| formula | symmetry | theory | result |
|---|---|---|---|
| Cr<sub>2</sub>Sr<sub>5</sub>N<sub>6</sub> | C2/c | r²SCAN | main component V<sub>zz</sub> of the EFG tensor at Cr -3.22 ×10²¹ V/m²; η of the EFG at Cr 0.99; Cr quadrupolar coupling constant C<sub>Q</sub> (absolute value) 11.7 MHz; position of the highest-frequency peak in the chromium NQR spectrum 6.72 MHz |
| ordered NaHg<sub>0.5</sub>Cd<sub>0.5</sub>F<sub>4</sub> | P-1 | r²SCAN | main component V<sub>zz</sub> of the EFG tensor at Na -0.36 ×10²¹ V/m²; η of the EFG at Na 0.69; Na quadrupolar coupling constant C<sub>Q</sub> (absolute value) 0.897 MHz; position of the highest-frequency peak in the sodium NQR spectrum 0.483 MHz; main component V<sub>zz</sub> of the EFG tensor at Cd 9.89 ×10²¹ V/m²; η of the EFG at Cd 0.56 |
| Al<sub>8</sub>Ga | I4/mmm | r²SCAN | main component V<sub>zz</sub> of the EFG tensor at Ga -0.60 ×10²¹ V/m²; η of the EFG at Ga 0.00; Ga quadrupolar coupling constant C<sub>Q</sub> (absolute value) 2.47 MHz; position of the highest-frequency peak in the gallium NQR spectrum 1.24 MHz |
| Al<sub>8</sub>Cu<sub>4</sub>Er | I4/mmm | r²SCAN | main component V<sub>zz</sub> of the EFG tensor at Cu -2.13 ×10²¹ V/m²; η of the EFG at Cu 0.58; Cu quadrupolar coupling constant C<sub>Q</sub> (absolute value) 11.3 MHz; position of the highest-frequency peak in the copper NQR spectrum 5.97 MHz |
| NaAcSiSe4 | P21/m | r2SCAN+rVV10 | main component V<sub>zz</sub> of the EFG tensor at Si -1.03 ×10²¹ V/m²; η of the EFG at Si 0.76 |
| PuCaNa<sub>2</sub>Se<sub>4</sub> | P2/m | r2SCAN+rVV10 | main component V<sub>zz</sub> of the EFG tensor at Ca 0.65 ×10²¹ V/m²; η of the EFG at Ca 0.32; Ca quadrupolar coupling constant C<sub>Q</sub> (absolute value) 0.641 MHz; position of the highest-frequency peak in the calcium NQR spectrum 0.136 MHz |
| Hg<sub>2</sub>Sr | P6/mmm | r²SCAN | main component V<sub>zz</sub> of the EFG tensor at Sr -0.23 ×10²¹ V/m²; η of the EFG at Sr 0.00; Sr quadrupolar coupling constant C<sub>Q</sub> (absolute value) 1.73 MHz; position of the highest-frequency peak in the strontium NQR spectrum 0.288 MHz |
| RuNb<sub>2</sub>Si<sub>2</sub> | P4/mbm | r²SCAN | main component V<sub>zz</sub> of the EFG tensor at Nb -5.59 ×10²¹ V/m²; η of the EFG at Nb 0.67; Nb quadrupolar coupling constant C<sub>Q</sub> (absolute value) 43.3 MHz; position of the highest-frequency peak in the niobium NQR spectrum 6.94 MHz; main component V<sub>zz</sub> of the EFG tensor at Ru -0.65 ×10²¹ V/m²; η of the EFG at Ru 0.00 |
| AuC<sub>3</sub>NH<sub>5</sub>Cl | P2<sub>1</sub>/m | r2SCAN+rVV10 | main component V<sub>zz</sub> of the EFG tensor at Cl 16.3 ×10²¹ V/m²; η of the EFG at Cl 0.02 |
| BiAg<sub>2</sub>Y<sub>5</sub> | I4/mcm | r²SCAN | main component V<sub>zz</sub> of the EFG tensor at Ag 4.56 ×10²¹ V/m²; η of the EFG at Ag 0.58; main component V<sub>zz</sub> of the EFG tensor at Bi -11.5 ×10²¹ V/m²; η of the EFG at Bi 0.00; Bi quadrupolar coupling constant C<sub>Q</sub> (absolute value) 118 MHz; position of the highest-frequency peak in the bismuth NQR spectrum 19.6 MHz |
| AgTlK<sub>2</sub>Br<sub>4</sub> | Cmcm | r2SCAN+rVV10 | main component V<sub>zz</sub> of the EFG tensor at Ag -1.50 ×10²¹ V/m²; η of the EFG at Ag 0.96 |
| Al<sub>2</sub>InSc | P4/mmm | r²SCAN | main component V<sub>zz</sub> of the EFG tensor at Sc -0.31 ×10²¹ V/m²; η of the EFG at Sc 0.00; Sc quadrupolar coupling constant C<sub>Q</sub> (absolute value) 1.67 MHz; position of the highest-frequency peak in the scandium NQR spectrum 0.358 MHz; main component V<sub>zz</sub> of the EFG tensor at In 9.07 ×10²¹ V/m²; η of the EFG at In 0.00 |
| RbAuI2Br | C2/m | r2SCAN+rVV10 | main component V<sub>zz</sub> of the EFG tensor at Rb -1.78 ×10²¹ V/m²; η of the EFG at Rb 0.25; Rb quadrupolar coupling constant C<sub>Q</sub> (absolute value) 5.74 MHz; position of the highest-frequency peak in the rubidium NQR spectrum 2.90 MHz; main component V<sub>zz</sub> of the EFG tensor at I 82.1 ×10²¹ V/m²; η of the EFG at I 0.05 |
| Nb2OsB2 | P4/mnc | r²SCAN | main component V<sub>zz</sub> of the EFG tensor at Nb -3.78 ×10²¹ V/m²; η of the EFG at Nb 0.57; Nb quadrupolar coupling constant C<sub>Q</sub> (absolute value) 29.3 MHz; position of the highest-frequency peak in the niobium NQR spectrum 4.75 MHz; main component V<sub>zz</sub> of the EFG tensor at B -0.29 ×10²¹ V/m² |
| YEr<sub>2</sub>K<sub>3</sub>S<sub>6</sub> | C2/m | r2SCAN+rVV10 | main component V<sub>zz</sub> of the EFG tensor at Y 2.08 ×10²¹ V/m²; η of the EFG at Y 0.01 |
| AgCoLa | Pmma | r²SCAN | main component V<sub>zz</sub> of the EFG tensor at La -3.99 ×10²¹ V/m²; η of the EFG at La 0.64; La quadrupolar coupling constant C<sub>Q</sub> (absolute value) 19.9 MHz; position of the highest-frequency peak in the lanthanum NQR spectrum 4.07 MHz; main component V<sub>zz</sub> of the EFG tensor at Co -1.07 ×10²¹ V/m²; η of the EFG at Co 0.08 |
| Au<sub>4</sub>PdMn | C2/m | r²SCAN | main component V<sub>zz</sub> of the EFG tensor at Mn -1.13 ×10²¹ V/m²; Mn quadrupolar coupling constant C<sub>Q</sub> (absolute value) 9.05 MHz; position of the highest-frequency peak in the manganese NQR spectrum 2.69 MHz; main component V<sub>zz</sub> of the EFG tensor at Pd 6.19 ×10²¹ V/m²; η of the EFG at Pd 0.30 |
| CuGdRaTe<sub>3</sub> | Cmcm | r2SCAN+rVV10 | main component V<sub>zz</sub> of the EFG tensor at Ra 2.52 ×10²¹ V/m²; η of the EFG at Ra 0.09; main component V<sub>zz</sub> of the EFG tensor at Gd -2.19 ×10²¹ V/m²; η of the EFG at Gd 0.48; Gd quadrupolar coupling constant C<sub>Q</sub> (absolute value) 67.1 MHz; position of the highest-frequency peak in the gadolinium NQR spectrum 34.8 MHz |
| Y<sub>2</sub>CeRb<sub>3</sub>O<sub>6</sub> | C2/m | r2SCAN+U | main component V<sub>zz</sub> of the EFG tensor at Y 8.26 ×10²¹ V/m²; η of the EFG at Y 0.00 |
| FePbCa<sub>2</sub>Cl<sub>8</sub> | P2/m | r2SCAN+U+rVV10 | main component V<sub>zz</sub> of the EFG tensor at Fe 20.1 ×10²¹ V/m²; η of the EFG at Fe 0.16 |
| Al<sub>4</sub>Au<sub>3</sub>La<sub>2</sub>Si<sub>2</sub> | Cmmm | r²SCAN | main component V<sub>zz</sub> of the EFG tensor at La 5.34 ×10²¹ V/m²; La quadrupolar coupling constant C<sub>Q</sub> (absolute value) 26.6 MHz; position of the highest-frequency peak in the lanthanum NQR spectrum 5.70 MHz; main component V<sub>zz</sub> of the EFG tensor at Si 3.20 ×10²¹ V/m² |
| Ca4Mg3H14 | P-62m | r²SCAN | main component V<sub>zz</sub> of the EFG tensor at Mg 1.91 ×10²¹ V/m²; η of the EFG at Mg 0.18; Mg quadrupolar coupling constant C<sub>Q</sub> (absolute value) 9.19 MHz; position of the highest-frequency peak in the magnesium NQR spectrum 2.74 MHz |
| In<sub>2</sub>Ba<sub>3</sub>As<sub>4</sub> | C2/c | r2SCAN+rVV10 | main component V<sub>zz</sub> of the EFG tensor at In 1.75 ×10²¹ V/m²; η of the EFG at In 0.89; In quadrupolar coupling constant C<sub>Q</sub> (absolute value) 32.7 MHz; position of the highest-frequency peak in the indium NQR spectrum 5.09 MHz |
| Sn<sub>3</sub>Pt<sub>4</sub>Sr<sub>2</sub>As | P-4m2 | r²SCAN | main component V<sub>zz</sub> of the EFG tensor at Sr -0.91 ×10²¹ V/m²; η of the EFG at Sr 0.22; Sr quadrupolar coupling constant C<sub>Q</sub> (absolute value) 6.72 MHz; position of the highest-frequency peak in the strontium NQR spectrum 1.12 MHz; main component V<sub>zz</sub> of the EFG tensor at As -8.63 ×10²¹ V/m²; η of the EFG at As 0.00 |